## c-In2O3, C_{O}-Hf_{In} pair
HSE06 results
remark: the host may rearrange around C_O–Hf_In(+5); C_O–Hf_In(+5) may not be converged; C_O–Hf_In(+2) has rearranged away from the named sites
(2+/5+) thermodynamic transition level above the valence band edge: 1.96 eV
(2+/5+) thermodynamic transition level below the conduction band edge: 0.65 eV

## CaGa2As2 (space group R-3m), Te_{As}
DD-RSH-CAM results
(0/+) thermodynamic transition level above the valence band edge: 0.37 eV
(0/+) thermodynamic transition level below the conduction band edge: 0.01 eV

## Ba4PtTi2O10 (space group Cmce), K_{Ba}, Wyckoff site 8f, x = 0, y = 0.23, z = 0.1
r2SCAN with HSE06 band edges results
remark: further charges may be stable
(-/0) thermodynamic transition level above the valence band edge: 0.76 eV
(-/0) thermodynamic transition level below the conduction band edge: 2.95 eV

## SrGa2O4 (space group P21), Mg_{Ga}, site at 0.29 0.33 0.81, multiplicity 2, Wyckoff letter a
r2SCAN with HSE06 band edges results
(-/0) thermodynamic transition level above the valence band edge: 1.39 eV
(-/0) thermodynamic transition level below the conduction band edge: 3.41 eV

## Ag2Zr(SeO3)2F2 (space group Cmce), interstitial H
HSE06 results
(-/+) thermodynamic transition level above the valence band edge: 2.86 eV
(-/+) thermodynamic transition level below the conduction band edge: 0.90 eV

## Ag2HgGeTe2S2 (space group C2), Li_{Hg}
HSE06 results
(-/0) thermodynamic transition level above the valence band edge: 0.04 eV
(-/0) thermodynamic transition level below the conduction band edge: 0.82 eV

## Bi2SiO5 (space group Cmc21), P_{Si}
DD-RSH-CAM results
(-/+) thermodynamic transition level above the valence band edge: 4.75 eV
(-/+) thermodynamic transition level below the conduction band edge: 0.17 eV

## SrSeO3 (space group P21/m), Sr_{i}
r2SCAN with HSE06 band edges results
remark: further charges may be stable
(0/2+) thermodynamic transition level above the valence band edge: 3.08 eV
(0/2+) thermodynamic transition level below the conduction band edge: 2.07 eV

## Mg2SnGeP4 (space group I-4), Al on Ge's site
r2SCAN with HSE06 band edges results
remark: further charges may be stable
(-/0) thermodynamic transition level above the valence band edge: 0.19 eV
(-/0) thermodynamic transition level below the conduction band edge: 2.08 eV

## monoclinic HfO2 (space group P21/c), In on Hf's site next to Si on Hf's site
HSE06 results
remark: the host may rearrange around In_Hf–Si_Hf(+1); the host may rearrange around In_Hf–Si_Hf(+2)
(+/2+) thermodynamic transition level above the valence band edge: 0.21 eV
(+/2+) thermodynamic transition level below the conduction band edge: 5.48 eV

## Cd3ZnSe4 (space group P-43m), Se vacancy
DD-RSH-CAM results
(0/2+) thermodynamic transition level above the valence band edge: 1.35 eV
(0/2+) thermodynamic transition level below the conduction band edge: 0.87 eV

## Mg2Si2As3P (space group C2), Al_{Si}
r2SCAN with HSE06 band edges results
(-/0) thermodynamic transition level above the valence band edge: 0.04 eV
(-/0) thermodynamic transition level below the conduction band edge: 1.79 eV